Simulation summary

InZr<sub>2</sub> (space group C2/m) by r2SCAN meta-GGA => zirconium 4d density of states at the Fermi energy per eV per zirconium atom 0.60, indium 5s density of states at the Fermi energy per eV per indium atom 0.020, indium 5p density of states at the Fermi energy per eV per indium atom 0.24
HgSr<sub>2</sub>F<sub>6</sub> (space group Immm) by r²SCAN + SOC => spin splitting ΔE<sub>VB</sub> 0.00 meV, valence-band linear Rashba/Dresselhaus spin-splitting coefficient 0.00 eV Å, conduction-electron spin splitting 0.00 meV, CB spin-splitting coefficient α 0.00 eV Å
Ca<sub>2</sub>BAsN<sub>4</sub> (space group I-4) by HSE06 hybrid DFT => calculated electronic band gap 4.7 eV
Bi<sub>2</sub>MgCaBa (space group Cmc2<sub>1</sub>) by r2SCAN meta-GGA (remark: signs depend on the cell's orientation) => SHG coefficient d<sub>33</sub> -59.2 pm/V, SHG coefficient d<sub>31</sub> -17.8 pm/V, SHG coefficient d<sub>32</sub> 6.10 pm/V
orthorhombic Ta<sub>3</sub>N<sub>5</sub>, Ta-site P, site 8f at 0 0.13 0.56 by HSE06 hybrid DFT => ε(4+/3+) − E<sub>v</sub> 1.03 eV, E<sub>c</sub> − ε(4+/3+) 1.20 eV
SnP (space group I4mm), neutral Sn vacancy defect, Sn-rich by r2SCAN meta-GGA => formation energy before geometry optimization 1.59 eV
TiLi<sub>2</sub>NaBr<sub>6</sub> (space group P1) by HSE06 hybrid DFT => largest sphere-integrated Ti moment magnitude 0.87 Bohr magnetons
SrB<sub>2</sub>O<sub>4</sub> (space group P2<sub>1</sub>/c) by r2SCAN meta-GGA => B–O nearest-neighbor distance 1.43 Å, Sr–O nearest-neighbor distance 2.51 Å